First-principles data

formula  space group  method  unit cell volume (Z = 2) [Å³]
AgCu2AsSe3S  Cm  DFT (PBEsol)  343.6